{"compound": "Sr3AlP3", "space_group": "Cmce", "system": "at 300 K", "method": "r²SCAN+rVV10", "heat-carrier mean free path (median) [nm]": 58, "median heat-carrier speed [km s⁻¹]": 2.6, "τ_median of heat-conducting phonons [ps]": 20}
{"compound": "Mg6NiCoO8", "space_group": "P4/mmm", "method": "r²SCAN+U", "bulk elastic modulus [GPa]": 176}
{"compound": "ScInAu2O6", "space_group": "P2/m, no. 10", "method": "AM05", "CBM effective mass [m₀]": 2.63}
{"compound": "V5GeB2", "space_group": "I4/mcm, no. 140", "method": "r2SCAN", "product of resistivity and electron mean free path along the least favourable axis [×10⁻¹⁶ Ω m²]": 17.6}
{"compound": "bixbyite indium sesquioxide", "system": "Va_O–Va_O center", "method": "HSE06", "metastable charge-state transition level (4+/3+) referenced to the VBM [eV]": 1.75, "metastable charge-state transition level (4+/3+) under the CBM [eV]": 0.85, "metastable charge-state transition level (3+/2+) referenced to the VBM [eV]": 1.30, "metastable charge-state transition level (3+/2+) under the CBM [eV]": 1.31}
{"compound": "K2NpGeS4", "space_group": "P2/m, no. 10", "method": "HSE06", "calculated VBM–CBM gap [eV]": 1.68}
{"compound": "carbon dioxide-III", "system": "+2.25% biaxial strain in the (010) plane, other dimensions held", "method": "DD-RSH-CAM", "calculated VBM–CBM gap [eV]": 12.51}
{"compound": "Al2B4N5P", "space_group": "R3, no. 146", "system": "2D form, 2 layers", "method": "HSE06+D3", "energy of cleavage [J/m^2]": 0.41}
{"compound": "Zr2Ti2BiSb", "space_group": "I4mm, no. 107", "method": "LDA", "calculated VBM–CBM gap [eV]": 0.00}
{"compound": "RhCu2Al3", "space_group": "P-3m1, no. 164", "method": "r2SCAN", "bulk resistivity at room temperature [μΩ-cm]": 7.9}
{"compound": "tetragonal CoSn2(101)/orthorhombic RbO(011)", "method": "r²SCAN+rVV10", "minimum atom–atom distance between film and substrate [angstrom]": 3.50, "interfacial dipole shift [eV]": 2.62}
{"compound": "molybdenum (Mo)", "system": "at 600 K", "method": "r2SCAN", "remark": "metallic, and in good metals electrons carry most of the heat; by r2SCAN, their part is 130 W/(m K) at 300 K; the lattice part leaves out scattering by electrons, so may be too high", "κ_lat [W/mK]": 57, "lattice thermal conductivity κ_pure of isotopically pure material [W/mK]": 110, "lattice contribution to the thermal conductivity with 100 nm grains [W/mK]": 36, "thermal diffusivity α (lattice only) [mm²/s]": 22, "volumetric heat capacity at constant volume [MJ/(m³ K)]": 2.60, "heat-capacity-weighted anharmonic linewidth-to-frequency ratio in percent": 0.19}
{"compound": "Rh2Al8Si", "space_group": "C2/m, no. 12", "method": "r2SCAN", "mean Bader charge on silicon atoms [e]": -2.19}
{"compound": "CaY2SnO6", "space_group": "R3", "method": "r2SCAN", "CBM effective mass [m₀]": 0.51}
{"compound": "(11-1) Mg2Sn2AsP3 surface", "space_group": "C2, no. 5", "system": "top layer MgSnAsP, then MgSnP2, from the bulk band edges", "method": "r²SCAN+rVV10", "surface ionisation energy [eV]": 5.47}
{"compound": "BaCo6As4", "space_group": "I4/mmm, no. 139", "method": "r2SCAN", "bare Drude plasma energy [eV]": 3.27, "unscreened plasma energy (minimum over polarisation directions) [eV]": 2.24, "lowest plasmon energy ħω_pl [eV]": 14.08, "plasmonic quality factor −ε_1/ε_2 at 633 nm": 0.16, "absorptance averaged over the solar spectrum in the opaque limit [%]": 45, "fraction of daylight transmitted by a 10-nm-thick film [%]": 35}
{"compound": "double perovskite Ba2TmRuO6", "method": "r2SCAN", "root-mean-square displacement of Ba along one axis at 298 K [angstrom]": 0.080, "root-mean-square displacement of Tm along one axis at 298 K [angstrom]": 0.056, "root-mean-square displacement of Ru along one axis at 298 K [angstrom]": 0.050, "root-mean-square displacement of O along one axis at 298 K [angstrom]": 0.087}
{"compound": "Sr2MgNi4Sn3", "space_group": "P-4m2, no. 115", "method": "r2SCAN", "absorption cross section per particle volume (C_abs/V) for a small sphere immersed in water, 400 to 700 nm [μm²/μm³]": 29, "absorption cross section per particle volume (C_abs/V) for a small sphere immersed in water, 700 to 1350 nm [μm²/μm³]": 6.5}
{"compound": "Ca4Cu3Sb8", "space_group": "P-4m2", "method": "r²SCAN+rVV10", "absorption cross section per particle volume (C_abs/V) for a small sphere immersed in water, 400 to 700 nm [μm²/μm³]": 28, "absorption cross section per particle volume (C_abs/V) for a small sphere immersed in water, 700 to 1350 nm [μm²/μm³]": 5.5}
{"compound": "Cu7P12S9Br7", "space_group": "P63mc, no. 186", "method": "r2SCAN", "C11 [GPa]": 53.1, "C12 [GPa]": 23.1, "C13 [GPa]": 14.8, "C33 [GPa]": 29.5, "C44 [GPa]": 10.9}
{"compound": "Ca3ScHf2P6", "space_group": "C2/m", "method": "r2SCAN", "calculated energy gap including spin-orbit interaction [eV]": 0.00}
{"compound": "GdMn2Ge2", "space_group": "I4/mmm, no. 139", "method": "r2SCAN", "mean Gd Bader volume [Å3]": 18.3, "mean Mn Bader volume [Å3]": 14.1, "mean Ge Bader volume [Å3]": 22.6}
{"compound": "Nb3TeICl6", "space_group": "P3m1", "method": "r²SCAN+rVV10", "CBM effective mass [m₀]": 3.10}
{"compound": "monoclinic Ni3Sn4(100)/rhombohedral AlF3(10-11)", "method": "r²SCAN+rVV10", "minimum atom–atom distance between film and substrate [angstrom]": 1.95}